Calculated properties

## Cs8 O19 Ta6 [I4/m]
r2SCAN results
elastic constant C11: 38.0 GPa
elastic constant C12: 12.8 GPa
elastic constant C13: 26.5 GPa
elastic constant C33: 47.9 GPa
elastic constant C44: 7.9 GPa
elastic constant C66: 8.8 GPa

## aluminum arsenide/Al0.5625Ga0.4375As0.4375P0.5625 interface, pseudomorphic on GaAs(001)
HSE06 with spin–orbit coupling results
conduction band offset Ec(Al0.5625Ga0.4375As0.4375P0.5625) − Ec(AlAs): -0.043 eV
valence band offset Ev(AlAs) − Ev(Al0.5625Ga0.4375As0.4375P0.5625): -0.071 eV
calculated band gap Eg of AlAs: 1.971 eV
calculated band gap Eg of Al0.5625Ga0.4375As0.4375P0.5625: 1.858 eV